DFT results

Compound; Theory; Remark; Result
Fm-3m Al(110)/P3_121 BaZnO2(01-12) interface; r2SCAN+rVV10; this method failed a lab check: work of separation; separation work 1.76 J m⁻²
Pm-3m LaPd3(100) on Fm-3m PbS(100); r2SCAN+rVV10; this method failed a lab check: work of separation; separation work 1.63 J m⁻²
Pm-3m SrTiO3(100)/F-43m AlAs(100) interface, fit 2; r2SCAN+rVV10; -; "separation work 1.82 J m⁻²; minimum interfacial distance 1.82 Å; interface dipole potential step ΔV -1.49 eV"
Fm-3m Au(111)/P6_3/mmc Ru(10-11) interface; r2SCAN+rVV10; -; "separation work 3.54 J m⁻²; minimum interfacial distance 2.68 Å; work function difference (film minus the substrate) 0.239 eV"
P-6m2 WN(0001)/C2/m In2Si2O7(110) interface; r2SCAN+rVV10; this method failed a lab check: work of separation; separation work 2.32 J m⁻²
I-42d AgAlSe2(101)/I4/mmm Bi2O2Te(103) interface; r2SCAN+rVV10; -; "separation work 0.867 J m⁻²; minimum interfacial distance 1.76 Å; interface dipole potential step ΔV 1.51 eV"
I4/mmm TiGa3(112)/Ima2 Ca2Ga2O5(010) interface; r2SCAN+rVV10; this method failed a lab check: work of separation; separation work 1.59 J m⁻²
P4/mmm Sr2Nb5O9(001)/C2/m Ni3Sn4(001) interface, fit 2; r2SCAN+rVV10; -; "separation work 1.15 J m⁻²; minimum interfacial distance 2.11 Å; work function difference (film minus the substrate) -1.13 eV"